Computed values

Compound, Space group, Functional, Result
monoclinic Cd₂GeO₄ (cadmium orthogermanate), "C2/m, monoclinic", DFT (LDA), unit-cell volume 160.5 Å³; number of formula units Z 2; volume per atom 11.46 Å³
La2Bi7O14, P1, r2SCAN+rVV10, unit-cell volume 396.5 Å³; number of formula units Z 1
rhombohedral PbSnO₃ (lead metastannate), "R-3, rhombohedral", DFT-PBEsol, unit-cell volume (hexagonal axes) 499.6 Å³; number of atoms in the cell 30; volume per atom 16.65 Å³
hexagonal Lu₂Fe₃O₇, "P6₃/mmc, hexagonal", DFT (r2SCAN), unit-cell volume (24 atoms) 289.7 Å³; volume per atom 12.07 Å³
tetragonal MnPtPdNi₅, "P4/mmm, tetragonal", DFT-PBEsol, unit-cell volume (8 atoms) 94.40 Å³
monoclinic ZrNi₃Ge₂Si₂, "Pm, monoclinic", hybrid DFT (HSE06), unit-cell volume 113.7 Å³; number of formula units Z 1
monoclinic Ba₂SnSiAs₄, "C2/c, monoclinic", DFT (r2SCAN), unit-cell volume 1903 Å³; number of atoms in the cell 64
tetragonal CaCoRuGe₂, "I-4m2, tetragonal", DFT (r2SCAN), unit-cell volume (Z = 2) 170.8 Å³; volume per atom 17.08 Å³
cubic Ta₂CrFe, "Fm-3m, cubic", DFT (r2SCAN), unit-cell volume (Z = 4) 227.8 Å³; volume per atom 14.24 Å³
LuHCl, R-3m, HSE06+D3(BJ), unit-cell volume (hexagonal axes) 296.8 Å³; number of formula units Z 6
monoclinic ordered Sn₀.₂₅Ge₀.₇₅Te, "C2/m, monoclinic", PET-MAD-S 1.6 (machine-learned potential), unit-cell volume (16 atoms) 449.6 Å³
V2FePt9, P4/mmm, BEEF-vdW, unit-cell volume 182.6 Å³; number of atoms in the cell 12; volume per atom 15.21 Å³